{"formula": "Cs2MnS2", "sg": "Ibam, No. 72", "xc": "r²SCAN+rVV10", "effective mass of holes in the c direction [m0]": 3.1, "effective mass of holes in the a direction [m0]": 11, "hole effective mass along [010] [m0]": 33}
{"formula": "melt-quenched amorphous Si0.71Ca0.29O0.78N0.62", "xc": "r²SCAN+rVV10", "remark": "a learned potential made the glass", "density ρ [g/cm^3]": 2.791, "Young modulus [GPa]": 112.689, "average number of nearest neighbors per cation": 4.569, "avg. bond length [angstrom]": 1.976, "per-atom formation energy [eV atom⁻¹]": -2.229}
{"formula": "CaBi2O4", "sg": "C2/m", "xc": "r²SCAN+rVV10", "mean Bader atomic volume of calcium [Å^3]": 11.8, "mean Bader atomic volume of bismuth [Å^3]": 22.5, "mean Bader atomic volume of oxygen [Å^3]": 15.3}
{"formula": "AgK2P", "sg": "Cmcm, No. 63", "case": "positive charge carriers (holes)", "xc": "r²SCAN with spin–orbit coupling", "remark": "The undoped crystal's own electrons and holes change the coefficient by 10 μV/K or more up to 10¹⁸ per cm³ at 900 K, and the second set's often at heavier doping and lower temperature too. Those values hang on the gap, and on giving electrons and holes the same relaxation time. r2SCAN usually makes a gap too narrow. HSE06 gives these bands a gap of 1.83 eV", "300 K Seebeck coefficient when doped to 1e+18 carriers per cubic centimeter [uV/K]": 677, "300 K Seebeck coefficient when doped to 1e+19 carriers per cubic centimeter [uV/K]": 480, "300 K Seebeck coefficient when doped to 1e+20 carriers per cubic centimeter [uV/K]": 292, "300 K Seebeck coefficient when doped to 1e+21 carriers per cubic centimeter [uV/K]": 133}
{"formula": "Al4Ga2Sc3", "sg": "C2/m, No. 12", "xc": "r²SCAN", "Vzz(Ga) [×10²¹ V/m²]": 4.71, "EFG asymmetry parameter η at the Ga site": 0.08, "Ga quadrupolar coupling magnitude [MHz]": 19.5, "highest NQR transition frequency for Ga [MHz]": 9.74}
{"formula": "Ba6Ca5Sr", "sg": "C2/m, No. 12", "xc": "r²SCAN", "number of 5p electrons per barium atom in filled states": 6.0, "occupied Ba 5p band center relative to the Fermi level [eV]": -14.55}
{"formula": "CoIrKS3", "sg": "P21/m, No. 11", "xc": "r²SCAN shifted to the HSE06 gap", "long-wavelength index of refraction": 2.69, "ε∞": 7.23, "real refractive index (589 nm)": 3.15, "zero-frequency electronic birefringence Δn(0)": 0.629, "birefringence at a wavelength of 589 nm": 1.245, "absorption threshold for vertical transitions at α = 1 μm⁻¹ [eV]": 2.16}
{"formula": "CuInS3Zr", "sg": "Pnma, No. 62", "xc": "r²SCAN", "shear modulus of elasticity [GPa]": 22, "Young modulus [GPa]": 55}